DFT results

DFT-r2SCAN run on Sm2Fe3Si5 (space group P4/mnc) finished: μ_net without 4f moments = 0.00 μB per formula unit
DFT-r2SCAN run on Nd₂Tl (space group P6₃/mmc) finished: μ_net without 4f moments = 1.04 μB per formula unit, magnetization μ₀M without 4f moments = 0.13 T, spin polarization P at E_F (%, excl. 4f moments) = 62